Simulation summary

## YScAl2O6 (Imm2)
SevenNet-l3i5 (machine-learned potential) results
cell volume: 202.4 Å³
number of atoms in the cell: 20

## CoPt (Pm-3m)
PBE results
unit cell volume (Z = 1): 27.33 Å³
volume per atom: 13.67 Å³

## Au2CdSnS4 (I-42m)
PET-OMAD-S (machine-learned potential) results
cell volume V: 377.4 Å³
number of formula units Z: 2
volume per atom: 23.59 Å³

## SrSnS2 (P4/mmm)
PBEsol results
unit cell volume: 100.9 Å³
number of formula units Z: 1
volume per atom: 25.22 Å³

## cubic yttrium oxide
SCAN results
cell volume: 1190 Å³
number of atoms in the cell: 80

## Hf3MoC4 (Pm-3m)
PBE results
unit cell volume: 95.93 Å³
number of formula units Z: 1

## Sc2Se2Te (Immm)
BEEF-vdW results
unit cell volume (10 atoms): 276.1 Å³
volume per atom: 27.61 Å³

## Zn3Ge (I4/mmm)
PET-OMat-S (machine-learned potential) results
volume of the conventional unit cell: 130.8 Å³
number of atoms in the cell: 8
volume per atom: 16.35 Å³

## ZnSiO3 (Amm2)
r2SCAN results
volume of the conventional unit cell (Z = 2): 129.7 Å³

## CaLaAgCu (F-43m)
r2SCAN results
unit-cell volume: 397.3 Å³
number of atoms in the cell: 16

## GaTiAsO6 (P42nm)
r²SCAN+rVV10 results
cell volume (18 atoms): 175.3 Å³

## AuTiF6 (Cmmm)
r2SCAN results
volume of the conventional unit cell (Z = 2): 240.0 Å³
volume per atom: 15.00 Å³

## Ta3Pd2 (I4/mmm)
r2SCAN results
unit cell volume (Z = 2): 167.0 Å³

## LiAgTa2O6 (R3)
PBE results
volume of the unit cell (hexagonal axes): 356.6 Å³
number of atoms in the cell: 30

## indium nitride
LDA results
volume of the conventional unit cell: 59.78 Å³
number of formula units Z: 2
volume per atom: 14.95 Å³

## hexagonal gadolinium oxide (P-3m1)
r2SCAN results
volume of the conventional unit cell (Z = 1): 70.97 Å³

## Ir2CoAl (P3m1)
r2SCAN results
remark: doubtful
cell volume: 53.86 Å³
number of atoms in the cell: 4

## Al4C2Sn (R3m)
PET-OMat-S (machine-learned potential) results
cell volume (hexagonal axes, Z = 3): 331.6 Å³

## Zr2CdAl (P4/mmm)
r2SCAN results
unit-cell volume: 80.97 Å³
number of atoms in the cell: 4

## HgInGaSe4 (C2)
PET-OMat-S (machine-learned potential) results
unit cell volume (Z = 2): 400.3 Å³

## MgCdTe2 (R3m)
SevenNet-l3i5 (machine-learned potential) results
unit cell volume (hexagonal axes): 426.0 Å³
number of formula units Z: 3

## ordered Sn0.5Si0.5O2 (Pmn21)
CHGNet 0.3.0 (machine-learned potential) results
unit cell volume: 122.2 Å³
number of atoms in the cell: 12

## zirconium germanate (P-4m2)
PBEsol results
unit cell volume (6 atoms): 63.27 Å³
volume per atom: 10.55 Å³

## FeGa4In (I4/mcm)
PBEsol results
cell volume (Z = 4): 409.3 Å³